r2SCAN+D4 predicts that magnesium silicon diphosphide (Pna21, No. 33) has a cell volume V of 331.0 Å³ and a number of formula units Z of 4.

DFT-PBE gives BaMn9As5 (P63/mmc) a cell volume V (Z = 2) of 475.8 Å³.

DFT-PBEsol predicts that PtRu2W (Amm2, No. 38) has a cell volume V (Z = 4) of 229.2 Å³.

PBE+D3(BJ) gives Mo2SSe3 (P3m1, No. 156) a cell volume V of 114.5 Å³ and a number of formula units Z of 1.

SG4 gives Mg3La4Ge (P4/mmm) a cell volume V (Z = 1) of 229.5 Å³.

PET-OMat-S (machine-learned potential) predicts that CrPdNi4 (F-43m) (remark: not the ground state) has a cell volume V (Z = 4) of 287.7 Å³.

DFT-PBEsol gives AlB2-type scandium diboride (P6/mmm, No. 191) a cell volume V (Z = 1) of 29.49 Å³ and a volume per atom of 9.830 Å³.

EAM (force field) gives AuAg (P4/mmm, No. 123) a cell volume V of 33.50 Å³ and a number of atoms in the cell of 2.

r2SCAN+D3 gives Pd2Si (P-62m) a cell volume V of 124.8 Å³, a number of formula units Z of 3 and a volume per atom of 13.87 Å³.

vdW-DF-cx predicts that YFeSi (P4/nmm) has a cell volume V of 103.2 Å³ and a number of atoms in the cell of 6.

rev-vdW-DF2 gives BiNO2F6 (Cmmm, No. 65) (remark: doubtful: two programs disagree under rev-vdW-DF2) a cell volume V of 284.6 Å³, a number of formula units Z of 2 and a volume per atom of 14.23 Å³.

DFT-r2SCAN gives PbCuF6 (P-31c, No. 163) a cell volume V (16 atoms) of 216.9 Å³.

DFT-r2SCAN predicts that CdAu (P-6m2, No. 187) has a cell volume V (Z = 1) of 38.32 Å³ and a volume per atom of 19.16 Å³.

SevenNet-0+D3(BJ) (machine-learned potential) gives ZnSnO2 (Imma) a cell volume V of 255.3 Å³ and a number of formula units Z of 4.

PET-OMAD-S (machine-learned potential) predicts that rhombohedral caesium germanium bromide (R3m, No. 160) has a cell volume V (hexagonal axes, Z = 3) of 502.9 Å³.

mBEEF gives ScBi (Pm-3m) a cell volume V of 50.36 Å³ and a number of atoms in the cell of 2.

DFT-HSE06 gives MoTa12O33 (C2, No. 5) a cell volume V (Z = 2) of 1268 Å³.

rev-vdW-DF2 gives PbAs2S2Te2 (R3m, No. 160) a cell volume V (hexagonal axes, 21 atoms) of 523.7 Å³ and a volume per atom of 24.94 Å³.

r2SCAN+rVV10 predicts that NaB6C6N12H30I (R-3) has a cell volume V (hexagonal axes, 168 atoms) of 1672 Å³.

DFT-HSE06 predicts that wolframite-type scandium orthotantalate has a cell volume V of 139.4 Å³ and a number of formula units Z of 2.

DFT-PBEsol gives Hg2Pb3S2Te3 (Cm, No. 8) a cell volume V (20 atoms) of 567.3 Å³.

DFT-r2SCAN gives NaVWO6 (Cm) a cell volume V of 231.3 Å³ and a number of formula units Z of 2.

r2SCAN+rVV10 predicts that AuPtCs2 (P-3m1, No. 164) has a cell volume V (Z = 1) of 146.0 Å³.

HSEsol gives In2B2NAs3 (Amm2, No. 38) a cell volume V of 274.9 Å³, a number of formula units Z of 2 and a volume per atom of 17.18 Å³.

BEEF-vdW gives PbSnCd2PAs3 (P1, No. 1) a cell volume V (8 atoms) of 241.0 Å³.

DFT-r2SCAN gives Pt11Ge6 (C222, No. 21) a cell volume V (34 atoms) of 587.2 Å³.

DFT-PBE predicts that GaAlSb2 (Pmn21, No. 31) has a cell volume V of 241.0 Å³ and a number of atoms in the cell of 8.

DFT-PBEsol gives NbMoAs2 (P-6m2) a cell volume V of 65.30 Å³, a number of atoms in the cell of 4 and a volume per atom of 16.33 Å³.

optPBE-vdW predicts that Ti2HfMg3N6 (C2/m, No. 12) has a cell volume V (Z = 2) of 250.9 Å³ and a volume per atom of 10.45 Å³.

DFT-r2SCAN gives IrMn4Hf5 (P4/mmm, No. 123) a cell volume V (Z = 1) of 165.9 Å³ and a volume per atom of 16.59 Å³.

DFT-PBE gives rock-salt lanthanum monotelluride (Fm-3m, No. 225) a cell volume V (Z = 4) of 272.6 Å³ and a volume per atom of 34.07 Å³.

DFT-PBEsol predicts that AgMnSe2 (I-42d) (remark: not the ground state) has a cell volume V (16 atoms) of 370.8 Å³.